Calculated properties

TiN(100) (Fm$\bar{3}$m) contact on RuAs$_{2}$(010) (Pnnm), coincidence cell 3 by r2SCAN+rVV10 with HSE06 band edges (remark: this method failed a lab check: a barrier's change between two metals on one substrate) -> n-type barrier height 0.0208 eV, p-type barrier height 0.977 eV
PRuSr (P4/nmm) by r2SCAN+rVV10 -> interband imaginary permittivity ε″ at 0.5 eV 9.1, interband imaginary permittivity ε″ at 0.75 eV 15, interband imaginary permittivity ε″ at 1 eV 24, interband imaginary permittivity ε″ at 1.25 eV 22, interband imaginary permittivity ε″ at 1.5 eV 13, interband imaginary permittivity ε″ at 2 eV 12
ClCrS (Pmmn) by HSE -> calculated energy gap 1.88 eV
Co$_{2}$O$_{7}$Ta$_{2}$ (C2/m) by r2SCAN+U -> E$_{hull}$ 107 meV per atom, density 6.66 g/cc, SOC-corrected formation energy -2.417 eV per atom
Si(110) with a Cd overlayer by r²SCAN -> interface energy 0.81 J/m2
GaN, interstitial Ti (Ti$_{i}$) diffusion, q = +3, unpaired electrons: 1 by r²SCAN -> migration barrier in the (0 0 1) plane 1.90 eV, upper bound for the barrier height of long-range 3-D migration 2.14 eV
filled skutterudite LaP$_{12}$Ru$_{4}$ by r2SCANh -> lattice constant a 8.058 Å [measured: a = 8.056 Å (filled skutterudite, Sn flux grown)]
Cu$_{2}$Ge$_{2}$PrSr (P$\bar{3}$m1) by r²SCAN -> mean formation energy of a set of vacancies 1.97 eV